Computed values

compound	space group	functional	remark	result
tetragonal ordered Ta<sub>0.5</sub>Nb<sub>0.5</sub>Pd	P4mm	HSE06	-	unit cell volume (4 atoms) 65.47 Å³
cubic AlPBr<sub>4</sub>Cl<sub>4</sub>	F-43m	r²SCAN+D4	-	volume of the conventional unit cell 1315 Å³; number of formula units Z 4
monoclinic SnSe<sub>3</sub>	P2<sub>1</sub>/m	r²SCAN+rVV10	-	conventional cell volume (8 atoms) 218.0 Å³; volume per atom 27.25 Å³
La2CdSe4	I-42d	PET-MAD-S 1.6 (machine-learned potential)	-	cell volume 745.4 Å³; number of atoms in the cell 28
tetragonal Hf<sub>2</sub>Rh	I4/mcm	r²SCAN	-	cell volume V (Z = 4) 233.3 Å³
rock-salt zirconium mononitride	Fm-3m	LDA	-	volume of the conventional unit cell (8 atoms) 92.68 Å³
cubic PtHg<sub>4</sub>	Im-3m	GGA-PBE	-	conventional cell volume (10 atoms) 257.8 Å³
tetragonal zirconium trialuminide	-	LDA	-	volume of the conventional unit cell (Z = 4) 266.4 Å³; volume per atom 16.65 Å³
monoclinic La<sub>4</sub>AsPBr<sub>4</sub>	C2/m	rVV10	-	unit cell volume 647.1 Å³; number of atoms in the cell 20
triclinic SnHgZn<sub>2</sub>Te<sub>2</sub>Se<sub>2</sub>	P1	r²SCAN	-	volume of the unit cell 234.5 Å³; number of atoms in the cell 8; volume per atom 29.32 Å³
monoclinic In<sub>2</sub>GaAlN<sub>4</sub>	Pm	GFN1-xTB (tight binding)	-	conventional cell volume 117.7 Å³; number of formula units Z 1; volume per atom 14.71 Å³
AlB2-type yttrium diboride	-	WC	-	unit cell volume 35.66 Å³; number of formula units Z 1; volume per atom 11.89 Å³
TaAu5	Cmmm	HSE06	-	volume of the conventional unit cell 210.5 Å³; number of formula units Z 2
tetragonal Nb<sub>5</sub>Ir<sub>4</sub>Zn	P4/mmm	r²SCAN	-	cell volume V (10 atoms) 158.8 Å³
orthorhombic ZrPd<sub>7</sub>Pt	Imm2	PET-OMat-S (machine-learned potential)	-	cell volume V (18 atoms) 284.2 Å³
MgBe3Po2Te2	P-4m2	r²SCAN+rVV10	-	volume of the unit cell 210.0 Å³; number of atoms in the cell 8
tetragonal WMoC	I-4m2	GGA-PBE	-	volume of the conventional unit cell 150.0 Å³; number of atoms in the cell 12
triclinic PbHf<sub>15</sub>O<sub>32</sub>	P1	r²SCAN	-	volume of the conventional unit cell 558.7 Å³; number of formula units Z 1
tetragonal Sc<sub>4</sub>FeCo	P4/mmm	PET-OMat-S (machine-learned potential)	-	volume of the unit cell 113.4 Å³; number of formula units Z 1
orthorhombic CeSc<sub>2</sub>WO<sub>8</sub>	Cmmm	r²SCAN	-	volume of the unit cell (24 atoms) 303.1 Å³
triclinic C<sub>15</sub>H<sub>10</sub>ClNOS<sub>2</sub>	P-1	r²SCAN+rVV10	-	unit cell volume 662.4 Å³; number of formula units Z 2
orthorhombic BaCuScS<sub>3</sub>	Cmcm	r²SCAN	-	unit-cell volume 512.2 Å³; number of formula units Z 4
orthorhombic Zn<sub>2</sub>InAsTe<sub>2</sub>	Pmn2<sub>1</sub>	r²SCAN+rVV10	-	unit cell volume (Z = 2) 337.3 Å³
trigonal BaCa<sub>2</sub>MgSi<sub>2</sub>O<sub>8</sub>	P-3	r²SCAN	-	unit-cell volume (Z = 1) 173.3 Å³
anatase (titania)	-	r²SCAN	-	cell volume 136.7 Å³; number of formula units Z 4
Be4ZnCd3S2Te6	Fmm2	r²SCAN	-	unit cell volume (64 atoms) 1622 Å³
tetragonal KMgP	P4/nmm	HSEsol	-	unit cell volume (Z = 2) 146.2 Å³
cubic ZrAg<sub>2</sub>Cd	Fm-3m	r²SCAN	-	volume of the conventional unit cell (Z = 4) 303.2 Å³
tetragonal NaCuCdSiSe<sub>4</sub>	I-4	r²SCAN+rVV10	-	cell volume (16 atoms) 388.2 Å³; volume per atom 24.26 Å³
Ti2FeN	P63/mmc	TM	doubtful	conventional cell volume (8 atoms) 93.20 Å³
hexagonal VCuAl	P6<sub>3</sub>/mmc	r²SCAN	-	unit-cell volume (Z = 2) 82.68 Å³
orthorhombic TiPdSi<sub>2</sub>	Pmmm	PET-OMat-S (machine-learned potential)	-	conventional cell volume (Z = 1) 57.06 Å³